First-principles data

GdCu3Fe4O12 (Im-3), (100)-oriented surface, half a layer of O termination above half a layer of Fe, half a layer of O and 2 O; r²SCAN+U; on-site magnetic moment μ of the outermost Fe atoms: 3.64 μB; on-site magnetic moment μ of the outermost Gd atoms: 6.88 μB
Li4Ce3Ge4 (Immm), (100)-oriented surface, Li4Ce3Ge4 termination above Li4Ce3Ge4; r²SCAN; on-site magnetic moment μ of the outermost Ce atoms: 1.01 μB
VH2 (I4/mmm), (101)-oriented surface, H termination above V; r²SCAN; on-site magnetic moment μ of the outermost V atoms: 1.68 μB
Zn4CoO5 (P3m1), (11-20) surface, ending in Zn4CoO5 over Zn4CoO5, pattern: 2 of 2 that end so; r²SCAN+U; on-site magnetic moment μ of the outermost Co atoms: 2.40 μB
CoSF (P2/m), (110)-oriented surface, F termination above S; r²SCAN; on-site magnetic moment μ of the outermost Co atoms: 2.34 μB
CaCrTeO6 (P-31c), (0001)-oriented surface, half a layer of Ca termination above 3 O; r²SCAN; on-site magnetic moment μ of the outermost Cr atoms: 1.61 μB
antiperovskite Mn3AgN (Pm-3m), (110)-oriented surface, half a layer of MnAgN termination above 2 Mn; r²SCAN; on-site magnetic moment μ of the outermost Mn atoms: 3.69 μB
VAuAl (P4/nmm), (101)-oriented surface, Au termination above V; r²SCAN; on-site magnetic moment μ of the outermost V atoms: 2.07 μB
Gd3Zn11 (Immm), (011)-oriented surface, half a layer of Zn termination above Zn and Zn; r²SCAN; on-site magnetic moment μ of the outermost Gd atoms: 7.23 μB
C18H20N4NiO6 (P-1), (1-10)-oriented surface, H (out of H2O) termination above H, half a layer of C, C, H (out of CH), C, H, C (out of CH), H, half a layer of C, CO, H, HO (out of H2O) and N; r²SCAN+rVV10; on-site magnetic moment μ of the outermost Ni atoms: 1.66 μB
Sr2MnGe2O7 (P-421m), (100)-oriented surface, O termination above Sr; r²SCAN+U; on-site magnetic moment μ of the outermost Mn atoms: 3.84 μB
LaMnSi2 (Cmcm), (100)-oriented surface, LaMnSi2 termination above LaMnSi2; r²SCAN; on-site magnetic moment μ of the outermost Mn atoms: 3.66 μB
pyrite-type RuO2, (111)-oriented surface, 3 O termination above O; r²SCAN; on-site magnetic moment μ of the outermost Ru atoms: 0.69 μB
Gd4Zr3O12 (P-1), (1-20) surface, ending in O over O and 2 O; r²SCAN; on-site magnetic moment μ of the outermost Gd atoms: 6.84 μB
Bi2MnSe4 (C2/m), (31-2)-oriented surface, Se termination above Bi; r²SCAN+rVV10; on-site magnetic moment μ of the outermost Mn atoms: 4.30 μB
Gd2Mo2C3 (C2/m), (31-1)-oriented surface, Mo termination above Gd2C3; r²SCAN; on-site magnetic moment μ of the outermost Gd atoms: 7.00 μB
VNiSi (Pnma), (100) surface, ending in V over Ni; r²SCAN; on-site magnetic moment μ of the outermost V atoms: 2.08 μB
Pd(AsF6)2 (P-1), (01-1)-oriented surface, F termination above F and F; r²SCAN+rVV10; on-site magnetic moment μ of the outermost Pd atoms: 1.45 μB
LaVOSe2 (C2/m), (001)-oriented surface, half a layer of Se termination above half a layer of V, half a layer of Se and LaSe; r²SCAN; on-site magnetic moment μ of the outermost V atoms: 1.81 μB
Fe2O2(TeO3) (P21/c), (001)-oriented surface, O termination above O and Fe; r²SCAN+U; on-site magnetic moment μ of the outermost Fe atoms: 3.70 μB
UPd2Ge2 (I4/mmm), (101)-oriented surface, half a layer of U termination above Pd; r²SCAN; on-site magnetic moment μ of the outermost U atoms: 2.65 μB
kotoite-type Ni3(BO3)2, (001)-oriented surface, Ni termination above 2 O; r²SCAN+U; on-site magnetic moment μ of the outermost Ni atoms: 1.63 μB
ZrMnRh2 (P4/mmm), (001)-oriented surface, half a layer of Rh termination above ZrMn; r²SCAN; on-site magnetic moment μ of the outermost Rh atoms: 0.47 μB; on-site magnetic moment μ of the outermost Mn atoms: 3.98 μB
La5V3O7Se6 (Pmmn), (011) surface, ending in OSe over La; r²SCAN; on-site magnetic moment μ of the outermost V atoms: 1.08 μB